{"formula": "tetragonal Ta4P5", "sg": "I4/m", "xc": "r²SCAN", "volume of the unit cell (18 atoms) [Å³]": 305.3}
{"formula": "ilmenite-type zinc metastannate", "xc": "rev-vdW-DF2", "volume of the unit cell (hexagonal axes, 30 atoms) [Å³]": 350.2}
{"formula": "La2RhNiB2N2", "sg": "P-4m2", "xc": "r²SCAN", "unit-cell volume (Z = 1) [Å³]": 107.8, "volume per atom [Å³]": 13.47}
{"formula": "FePt", "sg": "R-3m", "xc": "PET-OMat-S (machine-learned potential)", "volume of the unit cell (hexagonal axes) [Å³]": 80.22, "number of formula units Z": 3, "volume per atom [Å³]": 13.37}
{"formula": "PtNi2Si6", "sg": "P-3m1", "xc": "GGA-PBE", "conventional cell volume (9 atoms) [Å³]": 131.0}
{"formula": "tetragonal RhCu4Al5", "sg": "P4/m", "xc": "PET-OMAD-S (machine-learned potential)", "remark": "doubtful: it relaxed to a cell whose proportions differ from the given one's by over 8%", "unit cell volume [Å³]": 129.6, "number of atoms in the cell": 10, "volume per atom [Å³]": 12.96}
{"formula": "rhombohedral AcPa3O8", "sg": "R-3m", "xc": "r²SCAN", "volume of the unit cell (hexagonal axes) [Å³]": 515.5, "number of formula units Z": 3}
{"formula": "ZrNbSn2Se8", "sg": "Pm", "xc": "rev-vdW-DF2", "unit cell volume [Å³]": 308.2, "number of formula units Z": 1}
{"formula": "orthorhombic Al3BP3As", "sg": "Pmm2", "xc": "r²SCAN", "unit cell volume [Å³]": 299.5, "number of atoms in the cell": 16, "volume per atom [Å³]": 18.72}
{"formula": "orthorhombic Cu3Ag2Au3", "sg": "Immm", "xc": "r²SCAN", "unit cell volume [Å³]": 243.8, "number of formula units Z": 2, "volume per atom [Å³]": 15.24}
{"formula": "orthorhombic PtNiSi2", "sg": "Pmn21", "xc": "MACE-MPA-0 (machine-learned potential)", "unit-cell volume (8 atoms) [Å³]": 110.4}
{"formula": "tetragonal Zr4NiPd", "sg": "P4/mmm", "xc": "EAM (force field)", "volume of the unit cell (6 atoms) [Å³]": 117.0}
{"formula": "triclinic Cd2BiSbAs2O10", "sg": "P1", "xc": "GGA-PBEsol", "unit cell volume [Å³]": 229.1, "number of formula units Z": 1}
{"formula": "AlBiS", "sg": "Cmc21", "xc": "vdW-DF", "unit cell volume (Z = 4) [Å³]": 355.9, "volume per atom [Å³]": 29.66}
{"formula": "orthorhombic CoNiAgCu", "sg": "Pmm2", "xc": "HSE12s", "remark": "doubtful", "cell volume (Z = 1) [Å³]": 57.34}
{"formula": "rhombohedral CdHg6S7", "sg": "R3m", "xc": "HSE", "unit cell volume (hexagonal axes) [Å³]": 1087, "number of atoms in the cell": 42, "volume per atom [Å³]": 25.89}
{"formula": "zinc-blende AlP", "sg": "F-43m", "xc": "SCAN", "conventional cell volume [Å³]": 163.7, "number of atoms in the cell": 8, "volume per atom [Å³]": 20.47}
{"formula": "cubic UCo2", "sg": "Fd-3m", "xc": "GGA-PBEsol", "cell volume (Z = 8) [Å³]": 316.3}
{"formula": "ilmenite-type TiSnO3", "xc": "r2SCAN+U+rVV10", "unit cell volume (hexagonal axes, 30 atoms) [Å³]": 457.2}
{"formula": "alpha-cristobalite germania", "xc": "GGA-PBEsol", "remark": "doubtful", "conventional cell volume [Å³]": 178.3, "number of atoms in the cell": 12}
{"formula": "tetragonal WMnIr2", "sg": "P4/mmm", "xc": "r²SCAN", "cell volume V (4 atoms) [Å³]": 57.76, "volume per atom [Å³]": 14.44}
{"formula": "monoclinic Li5SnAs3", "sg": "C2/c", "xc": "r²SCAN", "unit cell volume [Å³]": 703.1, "number of atoms in the cell": 36}
{"formula": "monoclinic Mg3ZnS2Se2", "sg": "Pm", "xc": "GGA-PBEsol", "cell volume [Å³]": 186.6, "number of formula units Z": 1, "volume per atom [Å³]": 23.32}
{"formula": "triclinic TcCCl7", "sg": "P-1", "xc": "r2SCAN+rVV10", "unit-cell volume [Å³]": 1693, "number of atoms in the cell": 72, "volume per atom [Å³]": 23.51}